Calculated properties

zinc-blende cadmium monosulfide (F-43m, no. 216), (001) biaxial strain, ε = +4.5% by DFT (LDA) -> theoretical minimum direct energy gap 0.624 eV [lab value: unstrained CdS (sphalerite, F-43m): band gap = 2.4 eV]